First-principles data

compound; symmetry; system; theory; remark; result
SrZrV2O8; P-3m1; -; PBEsol; -; formation energy per atom -2.86 eV per atom
MgCoSb2; Pnma; -; r²SCAN+rVV10; -; net magnetic moment μ 0.10 Bohr magnetons per atom
Cs3Tl3CuBr8; C2/m; -; r²SCAN+rVV10; -; "hull distance 100 meV atom⁻¹; cohesive energy of the solid 2.90 eV per atom; crystallographic density Dx 4.62 g/cm³; formation energy E_f calculated with spin–orbit coupling (SOC) -1.168 eV per atom"
In2CrF6; P-1; -; r²SCAN+U; -; "second-order elastic constant C45 2.3 GPa; second-order elastic constant C46 1.7 GPa; second-order elastic constant C56 -0.2 GPa"
Zr6RuAl2; P-62m; -; r2SCAN; metallic, and in good metals electrons carry most of the heat; "B/G 2.10; longitudinal sound velocity 5.37 km/s; speed of sound (transverse waves) 2.90 km/s; Debye velocity 3.24 km/s; θD 351 K; minimum phonon thermal conductivity 0.83 W/m-K"
Tm2Ni2Sn; P4/mbm; (110) face, terminated by Tm over 2 Sn and, on the other side, terminated by Ni over Tm2Ni2; r2SCAN; -; "γ_avg 1.45 J m⁻²; mean surface stress (fxx + fyy)/2 (tension positive) 0.9 N/m"
UGeI6; C2/m; -; r²SCAN+rVV10; -; calculated bandgap energy 0.87 eV
non-crystalline Mn0.41Co0.4B0.19; -; -; r2SCAN; a learned potential made the glass; "isochoric specific heat capacity from harmonic phonons at 500 K 0.490 J g⁻¹ K⁻¹; isochoric specific heat capacity from harmonic phonons at 600 K 0.498 J g⁻¹ K⁻¹"
Ba2FeScAsO3; P4/nmm; -; r²SCAN shifted to the HSE06 gap; -; "refractive index for 589 nm light polarised normal to the c axis 3.42; nc(589 nm) 2.57"
ThRhGa; P-62m; -; r2SCAN; -; "plasma frequency ωp 3.3 eV; square root of the mean-square Fermi velocity 0.39 ×10⁶ m/s; spin-summed density of states at the Fermi energy 0.57 per eV per atom; λep 0.46; transport e-ph coupling strength (λtr) 0.46; phonon energy at 50% of the integrated transport EPC strength λtr 12 meV"
Mg2NbRh4In; P4/mmm; -; r2SCAN; -; "σ_abs/V for a small spherical nanoparticle in water at λ = 400–700 nm 11 μm²/μm³; σ_abs/V for a small spherical nanoparticle in water at λ = 700–1350 nm 4.6 μm²/μm³"
Au3SbS3; R3c; electrons; HSE06 with spin–orbit coupling; -; "maximum S²σ/τ at 300 K 12 ×10¹⁰ W/(m K² s); maximum S²σ/τ at 600 K 29 ×10¹⁰ W/(m K² s); maximum S²σ/τ at 900 K 41 ×10¹⁰ W/(m K² s)"